We ran r²SCAN on recoil-free γ-ray resonance absorption by ruthenium-99 in Zr2Ru5GaB2 (P4/mbm) and found that its average Mössbauer isomer shift (IS) referenced to ruthenium metal is -0.25 mm/s.
We ran r²SCAN on recoil-free γ-ray resonance absorption by ruthenium-99 in Ti5CrRu6 (Immm) and found that its average Mössbauer isomer shift (IS) referenced to ruthenium metal is 0.02 mm/s.
We ran r²SCAN on recoil-free γ-ray resonance absorption by ruthenium-99 in CaFe2O4-type NaRu2O4 and found that its average Mössbauer isomer shift (IS) referenced to ruthenium metal is -0.46 mm/s.
When the 99Ru Mössbauer spectrum of Ru3Ga2Ge (Cmmm) is calculated with r²SCAN, the average Mössbauer isomer shift (IS) referenced to ruthenium metal is -0.61 mm/s.
When recoil-free γ-ray resonance absorption by ruthenium-99 in Ru5AlSi4 (P4/mmm) is calculated with r²SCAN, the average Mössbauer isomer shift (IS) referenced to ruthenium metal is -0.43 mm/s.
When recoil-free γ-ray resonance absorption by ruthenium-99 in Ru2IrO6 (P321) is calculated with r²SCAN, the average Mössbauer isomer shift (IS) referenced to ruthenium metal is -0.30 mm/s.